Calculated properties

- tetragonal LaRhGa4Si2 (P4/mmm, No. 123): r2SCAN meta-GGA unit-cell volume (Z = 1) 146.3 Å³
- rhombohedral NaBrF6 (R-3m, No. 166): DFT (PBEsol) unit-cell volume (hexagonal axes, Z = 3) 372.5 Å³
- tetragonal BGaP2 (P-4m2, No. 115): DFT-LDA unit-cell volume (4 atoms) 60.48 Å³, volume per atom 15.12 Å³
- monoclinic KNaCuBr3 (P2_1/m, No. 11): r²SCAN+rVV10 unit-cell volume (12 atoms) 331.7 Å³
- orthorhombic MgGa2SiN4 (Pmn2_1, No. 31): r2SCAN meta-GGA unit-cell volume 175.7 Å³, number of formula units Z 2
- tetragonal PtAl (P4/mmm, No. 123): DFT (PBEsol) unit-cell volume 28.61 Å³, number of formula units Z 1
- tetragonal ScTiAuGa (P4mm, No. 99): LAK unit-cell volume 72.80 Å³, number of formula units Z 1
- monoclinic Al2TeSSe (Cc, No. 9): HSE06 hybrid DFT unit-cell volume (Z = 4) 576.4 Å³